Computed values

compound	symmetry	theory	result
VIrAl2	Fm-3m	DFT (PBEsol)	unit-cell volume (16 atoms) 220.8 Å³
Tb2Co3Ge5	C2/c	DFT (PBE)	unit-cell volume 656.8 Å³; number of formula units Z 4; volume per atom 16.42 Å³
Ti3PdPt2Sn3	Imm2	r2SCAN meta-GGA	unit-cell volume 354.4 Å³; number of atoms in the cell 18
TiTa2Si2C5	P3m1	DFT (PBEsol)	unit-cell volume 122.3 Å³; number of atoms in the cell 10
Lu3SiSe2	P-3m1	r2SCAN meta-GGA	unit-cell volume 137.9 Å³; number of formula units Z 1
Ta2Te5	C2/m	r²SCAN+rVV10	unit-cell volume (Z = 4) 763.0 Å³
Zn3O4	Fd-3m	PET-MAD-S 1.6 (machine-learned potential)	unit-cell volume 590.5 Å³; number of formula units Z 8
Ca3RuFe2O9	P4/mmm	DFT (PBEsol)	unit-cell volume (Z = 1) 162.5 Å³